{"formula": "Sr3Co(CN)3", "sg": "P63/m", "case": "Sr vacancy, in the growth that favours it most", "xc": "r2SCAN with HSE06 band edges", "remark": "further charges may be stable", "defect formation energy of the -2 charge state for EF at the valence band edge [eV]": 3.94}
{"formula": "chalcopyrite-ordered In₀.₅Ga₀.₅As", "case": "substitutional Mg impurity at the Ga site (Mg_Ga), defect formation energy minimized over growth conditions", "xc": "r2SCAN+rVV10 with HSE06 band edges", "defect formation energy of the 0 charge state for EF at the valence band edge [eV]": 0.91, "defect formation energy of the -1 charge state for EF at the valence band edge [eV]": 0.93}
{"formula": "tetragonal GaCd₂AgSe₄", "sg": "I4̄2m", "case": "interstitial H atom (Hᵢ), defect formation energy minimized over growth conditions", "xc": "r2SCAN+rVV10 with HSE06 band edges", "remark": "further charges may be stable", "defect formation energy of the +1 charge state for EF at the valence band edge [eV]": 0.59, "defect formation energy of the -1 charge state for EF at the valence band edge [eV]": 3.29}
{"formula": "orthorhombic AuNa₂Sb", "sg": "Cmcm", "case": "Na interstitial (Naᵢ), defect formation energy minimized over growth conditions", "xc": "r2SCAN+rVV10 with HSE06 band edges", "defect formation energy of the +1 charge state for EF at the valence band edge [eV]": 0.35, "defect formation energy of the 0 charge state for EF at the valence band edge [eV]": 1.01}
{"formula": "trigonal GaScCu₂O₄", "sg": "P3̄m1", "case": "Sc vacancy (V_Sc), defect formation energy minimized over growth conditions", "xc": "r2SCAN with HSE06 band edges", "remark": "further charges may be stable", "defect formation energy of the -2 charge state for EF at the valence band edge [eV]": 5.40, "defect formation energy of the -3 charge state for EF at the valence band edge [eV]": 6.51}
{"formula": "monoclinic Ta₂O₅", "sg": "Cm", "case": "O interstitial (Oᵢ), defect formation energy minimized over growth conditions", "xc": "r2SCAN with HSE06 band edges", "remark": "further charges may be stable", "defect formation energy of the +1 charge state for EF at the valence band edge [eV]": 0.83, "defect formation energy of the 0 charge state for EF at the valence band edge [eV]": 2.65, "defect formation energy of the -2 charge state for EF at the valence band edge [eV]": 4.90}
{"formula": "chalcopyrite CdSiAs₂", "sg": "I4̄2d", "case": "Cd-on-As antisite (Cd_As), defect formation energy minimized over growth conditions", "xc": "r2SCAN with HSE06 band edges", "defect formation energy of the +2 charge state for EF at the valence band edge [eV]": 1.29, "defect formation energy of the +1 charge state for EF at the valence band edge [eV]": 1.05, "defect formation energy of the 0 charge state for EF at the valence band edge [eV]": 1.96, "defect formation energy of the -1 charge state for EF at the valence band edge [eV]": 3.04, "defect formation energy of the -2 charge state for EF at the valence band edge [eV]": 4.84}
{"formula": "trigonal WSeS", "sg": "P3̄m1", "case": "S vacancy (V_S), defect formation energy minimized over growth conditions", "xc": "r2SCAN+rVV10 with HSE06 band edges", "defect formation energy of the 0 charge state for EF at the valence band edge [eV]": 2.22, "defect formation energy of the -1 charge state for EF at the valence band edge [eV]": 3.39}
{"formula": "calcite-type ScBO₃", "case": "O vacancy (V_O), defect formation energy minimized over growth conditions", "xc": "r2SCAN with HSE06 band edges", "defect formation energy of the -4 charge state for EF at the valence band edge [eV]": 27.10}
{"formula": "ZnInAsTe", "sg": "R3m", "case": "Sn on In's site, in the growth that favours it most", "xc": "r2SCAN+rVV10 with HSE06 band edges", "defect formation energy of the +1 charge state for EF at the valence band edge [eV]": -0.45, "defect formation energy of the 0 charge state for EF at the valence band edge [eV]": 0.56}
{"formula": "β-Si3N4", "sg": "P63/m", "case": "Fe on Si's site, in the growth that favours it most", "xc": "r2SCAN with HSE06 band edges", "defect formation energy of the +2 charge state for EF at the valence band edge [eV]": 3.08, "defect formation energy of the +1 charge state for EF at the valence band edge [eV]": 2.94, "defect formation energy of the 0 charge state for EF at the valence band edge [eV]": 3.43, "defect formation energy of the -1 charge state for EF at the valence band edge [eV]": 4.67, "defect formation energy of the -2 charge state for EF at the valence band edge [eV]": 8.70, "defect formation energy of the -3 charge state for EF at the valence band edge [eV]": 14.87}
{"formula": "monoclinic ordered ZnGeAs₁.₅P₀.₅", "sg": "C2", "case": "substitutional O impurity at the P site (O_P), defect formation energy minimized over growth conditions", "xc": "r2SCAN with HSE06 band edges", "defect formation energy of the +1 charge state for EF at the valence band edge [eV]": 1.72, "defect formation energy of the 0 charge state for EF at the valence band edge [eV]": 2.00, "defect formation energy of the -1 charge state for EF at the valence band edge [eV]": 2.57, "defect formation energy of the -2 charge state for EF at the valence band edge [eV]": 4.27, "defect formation energy of the -3 charge state for EF at the valence band edge [eV]": 5.80}
{"formula": "orthorhombic ordered Ga₀.₂₅Al₀.₇₅N", "sg": "Pmn2₁", "case": "N-on-Al antisite (N_Al), 2a site (0, 0.83, 0.5), most favorable growth conditions for the defect", "xc": "r2SCAN with HSE06 band edges", "defect formation energy of the +2 charge state for EF at the valence band edge [eV]": 5.58, "defect formation energy of the +1 charge state for EF at the valence band edge [eV]": 6.76, "defect formation energy of the 0 charge state for EF at the valence band edge [eV]": 9.14, "defect formation energy of the -1 charge state for EF at the valence band edge [eV]": 11.77, "defect formation energy of the -3 charge state for EF at the valence band edge [eV]": 19.51, "defect formation energy of the -4 charge state for EF at the valence band edge [eV]": 24.41}
{"formula": "monoclinic GeSb₄S₇", "sg": "P2₁/m", "case": "S-on-Ge antisite (S_Ge), defect formation energy minimized over growth conditions", "xc": "r2SCAN+rVV10 with HSE06 band edges", "remark": "further charges may be stable", "defect formation energy of the +2 charge state for EF at the valence band edge [eV]": 1.07, "defect formation energy of the +1 charge state for EF at the valence band edge [eV]": 1.69, "defect formation energy of the 0 charge state for EF at the valence band edge [eV]": 1.58}
{"formula": "orthorhombic Ag₂SiO₃", "sg": "P2₁2₁2₁", "case": "interstitial H atom (Hᵢ), μi fixed by the host's decomposition phases", "xc": "r2SCAN with HSE06 band edges", "defect formation energy of the +1 charge state for EF at the valence band edge [eV]": -0.02, "defect formation energy of the 0 charge state for EF at the valence band edge [eV]": 1.91, "defect formation energy of the -1 charge state for EF at the valence band edge [eV]": 4.24}
{"formula": "orthorhombic ordered Sc₀.₅Al₀.₅N", "sg": "Pmc2₁", "case": "substitutional C impurity at the N site (C_N), 2a site (0, 0.18, 0.56), most favorable growth conditions for the defect", "xc": "r2SCAN with HSE06 band edges", "defect formation energy of the +1 charge state for EF at the valence band edge [eV]": 0.57, "defect formation energy of the 0 charge state for EF at the valence band edge [eV]": 1.52, "defect formation energy of the -1 charge state for EF at the valence band edge [eV]": 3.17}
{"formula": "monoclinic ordered GeSe₀.₅S₀.₅", "sg": "P2₁/m", "case": "Ge vacancy (V_Ge), site 2e, (x, y, z) = (0.11, 0.25, 0.37), μ limit with the lowest defect E_form", "xc": "r2SCAN+rVV10 with HSE06 band edges", "defect formation energy of the +2 charge state for EF at the valence band edge [eV]": 1.66, "defect formation energy of the 0 charge state for EF at the valence band edge [eV]": 1.47, "defect formation energy of the -1 charge state for EF at the valence band edge [eV]": 1.61, "defect formation energy of the -2 charge state for EF at the valence band edge [eV]": 1.84}
{"formula": "K4BeP2", "sg": "R-3m", "case": "Be vacancy, in the growth that favours it most", "xc": "r2SCAN+rVV10 with HSE06 band edges", "defect formation energy of the +2 charge state for EF at the valence band edge [eV]": -0.30, "defect formation energy of the +1 charge state for EF at the valence band edge [eV]": -0.20, "defect formation energy of the 0 charge state for EF at the valence band edge [eV]": 0.80, "defect formation energy of the -1 charge state for EF at the valence band edge [eV]": 2.75, "defect formation energy of the -2 charge state for EF at the valence band edge [eV]": 5.00}
{"formula": "InO", "sg": "I4/mmm", "case": "In vacancy, in the growth that favours it most", "xc": "r2SCAN with HSE06 band edges", "remark": "further charges may be stable", "defect formation energy of the +3 charge state for EF at the valence band edge [eV]": 4.91, "defect formation energy of the +1 charge state for EF at the valence band edge [eV]": 4.26, "defect formation energy of the 0 charge state for EF at the valence band edge [eV]": 5.11, "defect formation energy of the -1 charge state for EF at the valence band edge [eV]": 5.83, "defect formation energy of the -2 charge state for EF at the valence band edge [eV]": 7.18, "defect formation energy of the -3 charge state for EF at the valence band edge [eV]": 9.28}
{"formula": "trigonal ordered CuGa₀.₅Al₀.₅O₂", "sg": "P3̄m1", "case": "Cu vacancy (V_Cu), defect formation energy minimized over growth conditions", "xc": "r2SCAN with HSE06 band edges", "defect formation energy of the 0 charge state for EF at the valence band edge [eV]": 1.84, "defect formation energy of the -1 charge state for EF at the valence band edge [eV]": 1.99}
{"formula": "monoclinic Cu₄Na₂S₃", "sg": "C2/m", "case": "substitutional N impurity at the S site (N_S), Wyckoff 4i, x = 0.35, y = 0, z = 0.46, growth conditions giving the defect its lowest formation energy", "xc": "r2SCAN with HSE06 band edges", "defect formation energy of the 0 charge state for EF at the valence band edge [eV]": 3.40, "defect formation energy of the -1 charge state for EF at the valence band edge [eV]": 3.43}
{"formula": "tetragonal AlCuS₂", "sg": "P4̄m2", "case": "S-on-Al antisite (S_Al), defect formation energy minimized over growth conditions", "xc": "r2SCAN with HSE06 band edges", "defect formation energy of the -2 charge state for EF at the valence band edge [eV]": 4.78, "defect formation energy of the -3 charge state for EF at the valence band edge [eV]": 7.24}
{"formula": "orthorhombic Ca₇LiGe₃H₃", "sg": "Pnma", "case": "substitutional Pm impurity at the Ca site (Pm_Ca), Wyckoff position 8d at (0.18, 0.12, 0.55), chemical potential limit that minimizes the defect formation energy", "xc": "r2SCAN with HSE06 band edges", "defect formation energy of the +1 charge state for EF at the valence band edge [eV]": -0.46, "defect formation energy of the 0 charge state for EF at the valence band edge [eV]": 0.77}
{"formula": "rhombohedral TiBaO₃", "case": "substitutional Ru impurity at the Ti site (Ru_Ti), defect formation energy minimized over growth conditions", "xc": "r2SCAN with HSE06 band edges", "remark": "further charges may be stable", "defect formation energy of the -2 charge state for EF at the valence band edge [eV]": 5.34}